First-principles data

monoclinic Pt2ZnGe [P2_1/m, #11] was studied in DFT-r2SCAN, where its unit-cell volume equals 134.6 Å³ and its number of atoms in the cell equals 8.
Within DFT-r2SCAN, tetragonal MgRhCo2C [P4/mmm, #123] (remark: doubtful) is found to have a unit-cell volume of 58.23 Å³, a number of formula units Z of 1 and a volume per atom of 11.65 Å³.
Within DFT-r2SCAN, tetragonal K3Au2 [P4_2/mnm, #136] is found to have a unit-cell volume of 687.6 Å³ and a number of atoms in the cell of 20.
Within PET-OMat-S (machine-learned potential), Zr3Sc3Rh4In6 [Amm2] is found to have a unit-cell volume of 647.4 Å³ and a number of atoms in the cell of 32.